crystal  space group  method  volume [Å³/atom]
TaCrNb2C4  C2/m  DFT-PBEsol  10.5